Calculated properties

We ran r2SCAN+rVV10 on Rb2LiSbCl6 [Fm-3m] and found that its V/N is 27.2 Å³/atom.
We ran r2SCAN meta-GGA on DyRhSi (dysprosium rhodium silicide) [I41md] and found that its density is 8.31 g cm⁻³ and its DOS(E_F) is 0.464 per eV per atom.
We ran a calculation of the electrons' pair interaction (RPA screening on LDA's bands, with Morel-Anderson retardation) on Ho2Ni3B6 (holmium nickel boride) [Cmmm] and found that its Coulomb pseudopotential μ* for a phonon energy of 25 meV is 0.14.
When NaRa2IO6 [Fm-3m] is calculated with r2SCAN meta-GGA, the density is 7.56 g cm⁻³, the energy relative to competing phases is -83 meV atom⁻¹ and the cohesive energy E_c is 4.17 eV atom⁻¹.
We ran DFT (PBE) on ordered Mg0.5Zn0.5O [P-4m2] ((100)-plane biaxial strain: -1.6%) and found that its m_h* (harmonic average over directions) is 0.829 mₑ, its E(ε) − E(0) is 4.342 meV atom⁻¹ and its average in-plane stress (σ_xx + σ_yy)/2 (tensile > 0) is -3.350 GPa.
We ran DFT (PBE) on MgAlSi (magnesium aluminum silicide) [P4/nmm] and found that its V/N is 18.4 Å³/atom.
When GeC7 [P-43m] is calculated with PET-OMAD-S (machine-learned potential), the B_0 is 323 GPa.
Experiment gives BaMoO4 (scheelite, I41/a) at ambient pressure an optical gap of 4.3 eV (powder, solid-state synthesis at 900 C, crystallite size 154 nm, UV-Vis absorption). When scheelite-type barium molybdate [I41/a] (under an applied pressure of 12 GPa) is calculated with HSE06@PBE, the calculated VBM–CBM gap is 5.72 eV.